Calculated properties

According to WC, Ga₄ZnCaO₈ [No. 216] has a unit-cell volume (Z = 4) of 622.8 Å³.